Within r2SCAN + SOC, CuTe2Br in P21/c (remark: The undoped crystal's own electrons and holes change the coefficient by 10 μV/K or more up to 10¹⁸ per cm³ at 600 K and up to 10²⁰ at 900 K, and the second set's often at heavier doping and lower temperature too. Those values, of which some even have their sign reversed, hang on the gap, and on giving electrons and holes the same relaxation time. r2SCAN usually makes a gap too narrow. HSE06 gives these bands a gap of 1.25 eV) is found to have a undoped Seebeck coefficient with scattering by density of states (600 K) of -549 μV/K and a undoped Seebeck coefficient with scattering by density of states (900 K) of -374 μV/K.
Within r2SCAN with HSE06 band edges, a fluorine atom occupying an oxygen lattice site in Ca$_{2}$Ge$_{3}$O$_{8}$ in C2/m, No. 12 (site 4i at 0.39 0 0.54, in the growth that favours it most) is found to have a formation energy with Fermi level in mid gap of 0.25 eV.
B$_{14}$Co$_{62}$P$_{24}$ glass was studied in DFT-r2SCAN (remark: a learned potential made the glass), where its harmonic heat capacity (500 K) equals 0.514 J/(g K) and its harmonic heat capacity (600 K) equals 0.524 J/(g K).
BaGe$_{2}$Pt in Cmcm, No. 63 was studied in DFT-r2SCAN, where its states at the Fermi level equals 0.34 per eV per atom.
Te$_{2}$TlY in R-3m, No. 166 was studied in DFT-r2SCAN, where its density equals 6.51 g/cm³, its energy above competing phases equals -58 meV/atom and its cohesive energy equals 3.95 eV/atom. Experimentally, it has a density of 6.49 g/cm³ (α-NaFeO2 type, X-ray density).
MgO$_{3}$V in Cmcm, No. 63 was studied in r2SCAN+U+rVV10, where its bulk modulus equals 122 GPa.
ClGeSr in R-3m, No. 166 was studied in DFT-PBEsol, where its shear modulus (Hill average) equals 10.53 GPa, its Young's modulus (Hill average) equals 26.32 GPa, its elastic constant C11 equals 58.59 GPa, its elastic constant C12 equals 25.92 GPa, its elastic constant C13 equals 9.00 GPa and its elastic constant C33 equals 11.21 GPa.
Within DFT-r2SCAN, Sc4Ir3Ag in P4/mmm is found to have a shear modulus of 66.1 GPa, a Young's modulus of 171 GPa, a Poisson ratio of 0.29, a density of 10.3 g/cm³, a hydrostatic bulk modulus of 138 GPa and a universal anisotropy index of 0.13.
Cl$_{8}$Li$_{2}$MnSn in P2/m, No. 10 was studied in r2SCAN+U+rVV10 shifted to the HSE06 gap, where its calculated onset above band gap equals 0.88 eV, its onset of direct absorption at 10 per μm equals 4.08 eV, its direct absorption at 589 nm equals 0.00 per μm and its efficiency of an ideal solar cell 0.5 μm thick by direct absorption equals 1.7 %.
Within DFT-r2SCAN, Pb$_{2}$SSnTe$_{2}$ in P3m1, No. 156 (at 1.5 GPa) (remark: without LO-TO splitting) is found to have a highest zone-center phonon frequency of 183 cm-1.
Ag$_{3}$AuO$_{2}$ in R-3m, No. 166 was studied in DFT-r2SCAN, where its energy above hull equals 21 meV/atom, its cohesive energy equals 3.10 eV/atom, its density equals 8.61 g/cm³ and its formation energy with spin-orbit coupling equals -0.141 eV/atom.
Within r2SCAN+rVV10, C$_{10}$H$_{6}$Br$_{2}$Cl$_{2}$CuI$_{2}$N$_{2}$ in C2/c, No. 15 is found to have a mean Bader basin volume (Cu) of 12.2 Å³, a mean Bader basin volume (C) of 10.5 Å³, a mean Bader basin volume (N) of 12.4 Å³, a mean Bader basin volume (H) of 5.8 Å³, a mean Bader basin volume (I) of 43.2 Å³ and a mean Bader basin volume (Br) of 35.0 Å³.
Within DFT-r2SCAN, CrGe$_{2}$La$_{6}$S$_{14}$ in P1, No. 1 (at 300 K) is found to have a median free path (heat carriers) of 52 nm, a median speed (heat carriers) of 2.6 km/s and a median lifetime (heat carriers) of 15 ps.
Ag$_{3}$La$_{2}$Sn$_{2}$ in C2/m, No. 12 was studied in DFT-r2SCAN, where its volume equals 25.4 Å³/atom.
Within r2SCAN+rVV10, ClGaI in C2/m, No. 12 is found to have an energy above hull of 15 meV/atom, a cohesive energy of 2.80 eV/atom, a density of 3.79 g/cm³ and a formation energy with spin-orbit coupling of -0.856 eV/atom.
Within r2SCAN+rVV10, CuScSnTe$_{3}$ in Pnma, No. 62 is found to have an electrons per atom (filled shells, Sn 5p) of 1.8, an electrons per atom (filled shells, Te 5s) of 1.8, a band centre from the valence band top (filled shells, Te 5s) of -11.46 eV, an electrons per atom (filled shells, Te 5p) of 4.6 and a band centre from the valence band top (filled shells, Te 5p) of -2.93 eV.
AsS$_{2}$Sb$_{2}$ in C2/m, No. 12 was studied in r2SCAN + SOC (remark: The undoped crystal's own electrons and holes change the coefficient by 10 μV/K or more up to 10¹⁸ per cm³ at 600 K and up to 10¹⁹ at 900 K, and the second set's often at heavier doping and lower temperature too. Those values, of which some even have their sign reversed, hang on the gap, and on giving electrons and holes the same relaxation time. r2SCAN usually makes a gap too narrow. HSE06 gives these bands a gap of 0.59 eV), where its undoped conductivity over relaxation time (300 K) equals 0.0019 ×10¹⁸ per Ω m s, its undoped conductivity over relaxation time (600 K) equals 0.14 ×10¹⁸ per Ω m s and its undoped conductivity over relaxation time (900 K) equals 0.72 ×10¹⁸ per Ω m s.
AsIn$_{4}$Sb$_{3}$ in P-43m, No. 215 was studied in HSE06+D3, where its bulk modulus in HSE06 equals 54 GPa, its shear modulus in HSE06 equals 25 GPa, its Young's modulus in HSE06 equals 66 GPa, its ratio of bulk to shear modulus equals 2.14 and its shear modulus of the softest plane and direction equals 16.7 GPa.
Within DFT-PBEsol, Cs$_{3}$HO$_{4}$S in P-43m, No. 215 is found to have a mean electronic relative permittivity of 2.731, a long-wavelength refractive index (mean over directions) of 1.653 and a birefringence (extraordinary less ordinary index) of 0.000.
Within HISS+SOC, an AsSbSnZn(010) slab in Cc, No. 9 (8.6 Å film) is found to have a calculated smallest direct gap of 1.376 eV.
Within r2SCAN+U, Ac2TiVO6 in P21/c is found to have an electrons per atom (filled shells, Ac 6d) of 1.1, a band centre from the valence band top (filled shells, Ac 6d) of -5.46 eV, an electrons per atom (filled shells, Ac 5f) of 0.4, a band centre from the valence band top (filled shells, Ac 5f) of -4.90 eV, an electrons per atom (filled shells, Ti 3d) of 1.9 and a band centre from the valence band top (filled shells, Ti 3d) of -5.65 eV.
Within DFT-r2SCAN, InN$_{4}$ScY$_{2}$ in Cmmm, No. 65 (-2.4% biaxial strain in the (001) plane) is found to have a lowest optical phonon at the zone centre (negative if imaginary) of 95.98 cm⁻¹.
Within DFT-r2SCAN, AlAu$_{2}$Pd$_{8}$ in C2/m, No. 12 is found to have a field gradient Vzz (Al) of -0.40 ×10²¹ V/m², a field gradient's asymmetry (Al) of 0.53, a quadrupole coupling size (Al) of 1.41 MHz and a highest NQR line (Al) of 0.404 MHz.
Within DFT (LDA), CsKSSb$_{2}$Se$_{3}$ in P1, No. 1 (-2.25% biaxial strain in the (001) plane, other dimensions held) is found to have an energy relative to the unstrained cell of 3.369 meV/atom and a mean in-plane stress, positive in tension of -0.790 GPa.